crystal	space group	functional	remark	S_undoped(300 K) with DOS scattering [μV K⁻¹]	S_undoped(600 K) with DOS scattering [μV K⁻¹]	S_undoped(900 K) with DOS scattering [μV K⁻¹]
kesterite Cu2ZnSnSe4	I-4	r2SCAN+SOC	The undoped crystal's own electrons and holes change the coefficient by 10 μV/K or more up to 10¹⁹ per cm³ at 300 K, up to 10²⁰ at 600 K and up to 10²⁰ at 900 K, and the second set's often at heavier doping and lower temperature too. Those values, of which some even have their sign reversed, hang on the gap, and on giving electrons and holes the same relaxation time. r2SCAN usually makes a gap too narrow. HSE06 gives these bands a gap of 0.75 eV	-53	-26	-17